r2SCAN+rVV10 predicts that LaRhSi in P4/nmm has a unit cell volume of 125.9 Å³, a number of formula units Z of 2 and a volume per atom of 20.98 Å³.
DFT (LDA) gives MgIn2GeO6 in P-6m2 a unit cell volume of 115.1 Å³, a number of formula units Z of 1 and a volume per atom of 11.51 Å³.
DFT (r2SCAN) predicts that Tb2Ni2In in Cmmm has a unit cell volume (10 atoms) of 203.3 Å³ and a volume per atom of 20.33 Å³.
DFT (r2SCAN) predicts that ScBeCF in P63mc has a unit cell volume (Z = 2) of 85.12 Å³.
MACE-MPA-0+D3(BJ) (machine-learned potential) gives RbAgO2 in Cmcm (remark: doubtful: it relaxed to a cell whose proportions differ from the given one's by over 8%) a unit cell volume of 325.6 Å³ and a number of formula units Z of 4.
DFT (PBEsol) gives K2AlGaSe4 in C2 a unit cell volume of 466.2 Å³ and a number of atoms in the cell of 16.
DFT (PBEsol) predicts that Ti3Sn in Cmcm has a unit cell volume of 277.4 Å³ and a number of atoms in the cell of 16.
DFT (PBEsol) predicts that hcp Pb in P63/mmc has a unit cell volume (2 atoms) of 59.93 Å³ and a volume per atom of 29.96 Å³.
hybrid DFT (HSE06) gives Pb7Ge9 in P3m1 a unit cell volume of 487.7 Å³ and a number of formula units Z of 1.
DFT (PBEsol) gives GaInS2 in R-3m a unit cell volume (hexagonal axes) of 242.6 Å³ and a number of formula units Z of 3.
hybrid DFT (HSE06) gives Ir4Rh4Zn4Al3In in P-42m a unit cell volume (16 atoms) of 220.0 Å³ and a volume per atom of 13.75 Å³.
vdW-DF2 gives PbZnSSe in P3m1 a unit cell volume (4 atoms) of 127.9 Å³.
r2SCAN+SOC predicts that Sr2LiAgIn4Pb2 in Amm2 has a unit cell volume of 550.0 Å³ and a number of formula units Z of 2.
DFT (r2SCAN) predicts that LiAg3O2 in Ibam has a unit cell volume of 335.5 Å³ and a number of formula units Z of 4.
hybrid DFT (HSE06) gives L12 Fe3Ge a unit cell volume (4 atoms) of 51.25 Å³.
r2SCAN+rVV10 gives BaMg3(PO4)2(SO4) in P-3 a unit cell volume (38 atoms) of 444.2 Å³ and a volume per atom of 11.69 Å³.